Calculated properties

crystal	space group	theory	refractive index at 589 nm for light polarized at 13° to a	index of refraction along b at a wavelength of 589 nm	n (λ = 589 nm, E at 14° to c)
TlBSe3	Cc, monoclinic	r²SCAN shifted to the HSE06 gap	2.83	2.97	3.26